Simulation summary

According to TASK, the (11-20) face of LiNbO3-type magnesium metastannate (10.5 Å film) has a surface electron affinity χ of 4.3 eV.
According to DFT-r2SCAN, Ca5Au2Ge2 [Cmce, orthorhombic] has a CIE L* of 69, a color coordinate a* of -2, a yellowness (b*) of -11 and a CIELAB chroma of 11.
At the DFT-r2SCAN level, Ca6RhAu2 [P-62m] shows an elastic modulus c11 of 62.7 GPa, an elastic modulus c12 of 31.5 GPa, an elastic modulus c13 of 33.3 GPa, an elastic modulus c33 of 59.7 GPa and an elastic modulus c44 of 26.1 GPa.
At the DFT-r2SCAN level, Gd2HgC2 [C2/c, monoclinic] shows an enthalpy of formation of -0.4 eV/atom.
According to DFT-r2SCAN, MgHg2S3 [Cc, monoclinic] (-1.2% uniaxial strain along [010]) has a strain energy of 0.560 meV atom⁻¹ and an axial stress under uniaxial loading (tensile positive) of -0.574 GPa.
At the r²SCAN+rVV10 level, ZrMo2O8 [P-31c] shows an E above hull of 29 meV atom⁻¹, a cohesive energy per atom of 6.24 eV/atom and a theoretical density of 4.05 g/cm^3. In experiments on ZrMo2O8 (phase not stated), the density is 3.9 g/cm³.
At the DFT-r2SCAN level, Ce2Ac2O7 [Fd-3m, cubic] shows a theoretical smallest same-k valence-to-conduction gap with SOC of 2.41 eV.
According to DFT-r2SCAN, the (010) face of La2AuSn2 [C2/m, monoclinic] (terminated by La2AuSn2 over La2AuSn2) has a mean of the two principal surface stresses (tension positive) of 0.5 N/m.
At the r²SCAN+rVV10 level, Fm-3m BaF2(111) on I4/mmm WSi2(110) (remark: an idealized interface; this method failed its lab check) shows an inverse areal capacitance of the interface with ions free to relax of 0.2 m²/F and an interface contribution to EOT (relaxed ions) of 0.1 Å.
According to HISS, Ti2Rh6B [Fm-3m, cubic] has a mean density of states in a window of roughly ±0.2 eV centred on E_F of 0.387 states/eV per atom.
According to r²SCAN with HSE06 band edges, the CoSn2/In2AsP(001) metal-semiconductor junction (remark: this method failed its lab check) has an n-type Schottky barrier height of -0.03 eV and a p-type Schottky barrier height of 0.78 eV.
According to DFT-PBEsol, Mg3Zn3Se4Te2 [P3m1, trigonal] has an arithmetic mean of the Voigt and Reuss shear moduli of 18.57 GPa, a Young's modulus (Voigt–Reuss–Hill average) of 49.60 GPa, a C11 of 81.97 GPa, a C12 of 37.32 GPa and a C13 of 31.87 GPa.